Calculated properties

MACE-MPA-0 (machine-learned potential) gives SrSc2S3O [Cmc21] a volume of the conventional unit cell (Z = 4) of 553.4 Å³.
r2SCAN+rVV10 gives Ag2AuSnSe4 [I-42m] a volume of the conventional unit cell of 424.2 Å³ and a number of atoms in the cell of 16.
MS0 gives ZrS (zirconium monosulfide) [#129] a volume of the conventional unit cell of 72.20 Å³ and a number of atoms in the cell of 4.
MS-PBEl predicts that Au3Ag [#25] has a volume of the conventional unit cell (Z = 1) of 68.20 Å³ and a volume per atom of 17.05 Å³.
hybrid DFT (HSE06) gives ZnMoO2 [#166] a volume of the conventional unit cell (hexagonal axes) of 140.9 Å³ and a number of atoms in the cell of 12.
DFT (r2SCAN) gives HfV3Si8 [#38] a volume of the conventional unit cell (24 atoms) of 330.5 Å³.
hybrid DFT (HSE06) gives IrNi7 [#225] a volume of the conventional unit cell of 375.2 Å³ and a number of atoms in the cell of 32.
MACE-MPA-0 (machine-learned potential) predicts that NbNi2 [#63] has a volume of the conventional unit cell (12 atoms) of 160.5 Å³.
DFT (PBEsol) gives BaCa7Pb16 [#6] a volume of the conventional unit cell of 732.7 Å³ and a number of formula units Z of 1.
DFT (PBE) gives Ag2CuSn [#11] a volume of the conventional unit cell (Z = 2) of 142.9 Å³ and a volume per atom of 17.87 Å³.
r2SCAN+U gives CuIn2F8 [C2/m] a volume of the conventional unit cell of 277.6 Å³ and a number of formula units Z of 2.
GFN1-xTB (tight binding) predicts that CSiGe2 [#160] has a volume of the conventional unit cell (hexagonal axes) of 218.5 Å³, a number of atoms in the cell of 12 and a volume per atom of 18.21 Å³.
DFT (r2SCAN) predicts that tetragonal double perovskite barium yttrium tantalate has a volume of the conventional unit cell of 301.8 Å³ and a number of atoms in the cell of 20.
DFT (r2SCAN) gives stannite copper zinc silicon sulfide a volume of the conventional unit cell (Z = 2) of 286.3 Å³ and a volume per atom of 17.89 Å³.
DFT (PBEsol) predicts that YInGaAlN4 [#6] has a volume of the conventional unit cell of 107.4 Å³ and a number of atoms in the cell of 8.
vdW-DF-cx gives TaTiN2 [#187] a volume of the conventional unit cell (Z = 1) of 40.80 Å³.
rVV10 predicts that Pt2Se3Te [P3m1] has a volume of the conventional unit cell of 137.2 Å³ and a number of formula units Z of 1.
DFT (r2SCAN) gives Si2OS3 [#162] a volume of the conventional unit cell of 264.6 Å³ and a number of atoms in the cell of 12.
hybrid DFT (HSE06) predicts that NaCl-type strontium sulphide has a volume of the conventional unit cell of 219.2 Å³ and a number of formula units Z of 4.
DFT (r2SCAN) predicts that OsBeGe [#43] has a volume of the conventional unit cell (Z = 8) of 293.0 Å³ and a volume per atom of 12.21 Å³.
r2SCAN+rVV10 predicts that bismuthinite (Bi2S3) [Pnma] has a volume of the conventional unit cell of 501.8 Å³ and a number of formula units Z of 4.
DFT (r2SCAN) predicts that Sc4Fe4Si3Ge [#6] (remark: doubtful: a missing or small moment may come from starting with too little spin, or none) has a volume of the conventional unit cell of 176.1 Å³ and a number of formula units Z of 1.
DFT (r2SCAN) predicts that K3NS2O6·H2O [#2] has a volume of the conventional unit cell (30 atoms) of 417.3 Å³.
DFT (r2SCAN) gives Ca2ZnP2 [#36] a volume of the conventional unit cell (20 atoms) of 439.4 Å³.